compound & symmetry & functional & remark & result \\
\hline
PtIn & R-3m & LDA & - & unit cell volume (hexagonal axes, 6 atoms) 101.6 Å³ \\
Heusler HfAu$_2$In & - & r2SCAN & - & cell volume V 305.7 Å³; number of formula units Z 4 \\
InGaAl6As6BiSb & Cm & r2SCAN & - & conventional cell volume (Z = 2) 811.8 Å³ \\
In$_6$NP$_2$As$_3$ & P3m1 & PBEsol & - & volume of the conventional unit cell (Z = 1) 300.0 Å³; volume per atom 25.00 Å³ \\
B2 VRu & - & LAK & - & conventional cell volume (2 atoms) 27.59 Å³ \\
Co$_2$AgCu & P4mm & r2SCAN & - & cell volume V (Z = 1) 50.80 Å³; volume per atom 12.70 Å³ \\
CdCoC$_2$O$_6$ & R-3 & PBE+U & - & cell volume V (hexagonal axes) 323.7 Å³; number of formula units Z 3; volume per atom 10.79 Å³ \\
Pb$_2$BiNbO$_6$ & P4/mmm & PBE & - & unit cell volume 159.0 Å³; number of formula units Z 1; volume per atom 15.90 Å³ \\
Zr$_2$Cu$_2$Pb & P4/mbm & r2SCAN & - & unit cell volume 185.4 Å³; number of formula units Z 2 \\
CoTe & P6$_3$/mmc & PBE & - & conventional cell volume 69.79 Å³; number of formula units Z 2 \\
zinc-blende AlP & - & RPBE & - & volume of the conventional unit cell 170.1 Å³; number of atoms in the cell 8; volume per atom 21.27 Å³ \\
Na$_2$Zn$_7$Sn$_2$As$_8$ & P-4m2 & r2SCAN+rVV10 & - & cell volume 417.4 Å³; number of atoms in the cell 19 \\
MgZn7Ge4 & P-43m & r2SCAN & - & unit-cell volume 216.7 Å³; number of formula units Z 1 \\
PbSnF$_6$ & R-3 & PBE & - & unit cell volume (hexagonal axes) 349.0 Å³; number of formula units Z 3 \\
LaPd$_2$Si$_3$ & I4/mmm & r2SCAN & - & cell volume V (Z = 4) 441.6 Å³; volume per atom 18.40 Å³ \\
Ca$_3$Ni$_4$Ga$_4$ & I-43m & r2SCAN+rVV10 & - & volume of the unit cell (22 atoms) 389.0 Å³ \\
Ta$_2$WMo$_3$P$_2$ & C2 & PBEsol & - & volume of the unit cell 474.2 Å³; number of formula units Z 4 \\
Sr2Mg2Sb3 & C2/m & r2SCAN+rVV10 & - & volume of the unit cell 870.5 Å³; number of formula units Z 4 \\
Tl2Re3S6 & C2/c & r2SCAN+rVV10 & - & cell volume V (88 atoms) 1892 Å³ \\
NbRu$_3$Si$_2$ & P4/mmm & r2SCAN & - & cell volume 80.64 Å³; number of atoms in the cell 6; volume per atom 13.44 Å³ \\
C$_{13}$H$_{10}$Cl$_2$O$_3$S & P-1 & r2SCAN+rVV10 & - & unit cell volume (58 atoms) 635.7 Å³ \\
PbHg4Se2Te3 & R3m & MACE-MPA-0 (machine-learned potential) & - & unit cell volume (hexagonal axes) 1099 Å³; number of atoms in the cell 30 \\
Hf$_3$ZrSe$_8$ & Pmm2 & SevenNet-0 (machine-learned potential) & - & volume of the unit cell 282.8 Å³; number of formula units Z 1; volume per atom 23.57 Å³ \\
LiFeTi2O6 & R3 & r2SCAN+rVV10 & not the ground state & volume of the unit cell (hexagonal axes) 298.7 Å³; number of atoms in the cell 30; volume per atom 9.957 Å³ \\